DFT results

| Crystal | Symmetry | Method | Result |
|---|---|---|---|
| C₁₀H₂₄CdCl₂N₄S₂ | P-1 | r²SCAN+rVV10 | number of 2p electrons per nitrogen atom in filled states 3.8; occupied N 2p band center relative to the valence band maximum -5.53 eV; number of 1s electrons per hydrogen atom in filled states 0.6; occupied H 1s band center relative to the valence band maximum -5.05 eV; number of 4d electrons per cadmium atom in filled states 10; occupied Cd 4d band center relative to the valence band maximum -6.97 eV |
| KCu4(PO4)3 | P-1 | r²SCAN+U | number of 3p electrons per potassium atom in filled states 6.0; occupied K 3p band center relative to the valence band maximum -11.20 eV; number of 3d electrons per copper atom in filled states 9.2; occupied Cu 3d band center relative to the valence band maximum -3.31 eV; number of 3p electrons per phosphorus atom in filled states 1.0; occupied P 3p band center relative to the valence band maximum -5.31 eV |
| 2H-CuFeO₂ | P6₃/mmc | r²SCAN+U | number of 3d electrons per copper atom in filled states 9.6; occupied Cu 3d band center relative to the valence band maximum -1.52 eV; number of 3d electrons per iron atom in filled states 5.7; occupied Fe 3d band center relative to the valence band maximum -6.88 eV; number of 2p electrons per oxygen atom in filled states 5.2; occupied O 2p band center relative to the valence band maximum -4.54 eV |
| NiGeTaO₆ | P4₂nm | r²SCAN+U | number of 5d electrons per tantalum atom in filled states 2.3; occupied Ta 5d band center relative to the valence band maximum -4.20 eV; number of 2p electrons per oxygen atom in filled states 5.0; occupied O 2p band center relative to the valence band maximum -3.05 eV |
| PrAgSn | P6₃mc | DFT (r2SCAN) | number of 5d electrons per praseodymium atom in filled states 2.2; occupied Pr 5d band center relative to the Fermi level -2.35 eV; number of 4d electrons per silver atom in filled states 9.7; occupied Ag 4d band center relative to the Fermi level -5.28 eV; number of 5s electrons per tin atom in filled states 1.4; occupied Sn 5s band center relative to the Fermi level -7.70 eV |
| CuPtIrS4 | Imma | DFT (r2SCAN) | number of 3p electrons per sulfur atom in filled states 4.5; occupied S 3p band center relative to the valence band maximum -4.47 eV |
| CsMgUBr₆ | P-31c | r²SCAN+U | number of 5p electrons per cesium atom in filled states 6.0; occupied Cs 5p band center relative to the valence band maximum -8.78 eV; number of 6d electrons per uranium atom in filled states 1.7; number of 5f electrons per uranium atom in filled states 3.2; occupied U 5f band center relative to the valence band maximum -0.05 eV; number of 4p electrons per bromine atom in filled states 5.5 |
| KBaCuH4 | P21/m | DFT (r2SCAN) | number of 1s electrons per hydrogen atom in filled states 1.5; occupied H 1s band center relative to the valence band maximum -2.68 eV |